Simulation summary

At the GGA-PBEsol level, ordered In0.5Ga0.5N [P3m1, #156] shows a unit cell volume (4 atoms) of 53.70 Å³.